{"compound": "CuMnZrS4", "space_group": "Imma, no. 74", "system": "temperature: 300 K", "method": "r2SCAN", "frequency below which phonons contribute 50% of κ_L [cm⁻¹]": 42, "frequency below which phonons contribute 90% of κ_L [cm⁻¹]": 117}
{"compound": "scandium(III) selenite", "space_group": "P63/m, no. 176", "system": "temperature: 300 K", "method": "r2SCAN", "frequency below which phonons contribute 50% of κ_L [cm⁻¹]": 41}
{"compound": "okayamalite (Ca2SiB2O7)", "system": "temperature: 300 K", "method": "r2SCAN", "frequency below which phonons contribute 50% of κ_L [cm⁻¹]": 103, "frequency below which phonons contribute 90% of κ_L [cm⁻¹]": 249}
{"compound": "Eu7Cl2F12", "space_group": "P-6", "system": "at 300 K", "method": "r2SCAN", "frequency below which phonons contribute 50% of κ_L [cm⁻¹]": 32, "frequency below which phonons contribute 90% of κ_L [cm⁻¹]": 101}
{"compound": "YSc(AsO4)2", "space_group": "I-4m2, no. 119", "system": "temperature: 300 K", "method": "r2SCAN", "frequency below which phonons contribute 50% of κ_L [cm⁻¹]": 79, "frequency below which phonons contribute 90% of κ_L [cm⁻¹]": 207}
{"compound": "BaSbF7", "space_group": "P-1, no. 2", "system": "temperature: 300 K", "method": "r2SCAN", "frequency below which phonons contribute 50% of κ_L [cm⁻¹]": 39, "frequency below which phonons contribute 90% of κ_L [cm⁻¹]": 244}